Computed values

[optB88-vdW] Al₄Mo in #166: cell volume V (hexagonal axes, 15 atoms) = 244.6 Å³, volume per atom = 16.31 Å³
[r²SCAN+U+rVV10] VSbO₅ in #92: cell volume V = 430.1 Å³, number of atoms in the cell = 28
[r²SCAN+rVV10] CoSrB in #129: cell volume V (6 atoms) = 115.0 Å³
[PET-MAD-S 1.6 (machine-learned potential)] Cs2SrF4 in I4/mmm: cell volume V (14 atoms) = 336.3 Å³
[PET-OMat-S (machine-learned potential)] Mo₄VSc in #12: cell volume V (Z = 2) = 192.5 Å³
[DFT (PBE)] CrP2O6 in I4122: cell volume V (Z = 4) = 1052 Å³, volume per atom = 29.23 Å³
[DFT (r2SCAN)] SnSi₂Ge₅ in #111: cell volume V = 187.2 Å³, number of atoms in the cell = 8
[SevenNet-0 (machine-learned potential)] Ti₄Ta₂C₃ in #156: cell volume V = 120.7 Å³, number of atoms in the cell = 9
[DFT (PBE)] Ru₂CeSi₂ in #139: cell volume V = 171.8 Å³, number of atoms in the cell = 10
[DFT (r2SCAN)] rhenium(VI) oxide in #182: cell volume V (Z = 2) = 90.36 Å³, volume per atom = 11.29 Å³
[DFT (PBEsol)] Li2AgAsSeS3 in Cm: cell volume V (16 atoms) = 339.3 Å³, volume per atom = 21.20 Å³
[PET-OMat-S (machine-learned potential)] ScLaN₂ in #156: cell volume V (Z = 3) = 178.8 Å³
[DFT-LDA] SbInF6 in R-3: cell volume V (hexagonal axes, 24 atoms) = 352.5 Å³, volume per atom = 14.69 Å³
[SevenNet-0 (machine-learned potential)] Au₅Cu₃Sc₂Ca₆ in #107: cell volume V = 715.7 Å³, number of atoms in the cell = 32
[r²SCAN+D4] tetradymite-type Sb₂Te₂Se: cell volume V (hexagonal axes) = 469.5 Å³, number of formula units Z = 3
[EAM (force field)] PtCo2CuAl4 in R-3m: cell volume V (hexagonal axes) = 322.7 Å³, number of formula units Z = 3
[hybrid DFT (HSE06)] CdNaP in #62: cell volume V (Z = 4) = 251.6 Å³, volume per atom = 20.97 Å³
[DFT (PBE)] VMo2N3 in P-6m2: cell volume V = 116.3 Å³, number of atoms in the cell = 12
[r²SCAN+rVV10] GaTlLi₂Se₄ in #82: cell volume V (16 atoms) = 397.6 Å³
[SevenNet-l3i5 (machine-learned potential)] Ba3GaO4F in I4/mcm: cell volume V = 640.1 Å³, number of atoms in the cell = 36
[PET-OMat-S (machine-learned potential)] HfSiGe₂ in #115: cell volume V = 100.1 Å³, number of formula units Z = 1
[PET-OMat-S (machine-learned potential)] ScSF in #194: cell volume V = 88.74 Å³, number of formula units Z = 2
[r²SCAN+rVV10] AgNdCl₄ in #15: cell volume V (Z = 4) = 609.1 Å³, volume per atom = 25.38 Å³
[PET-OMAD-S (machine-learned potential)] TaKSe₃ in #221: cell volume V = 128.1 Å³, number of formula units Z = 1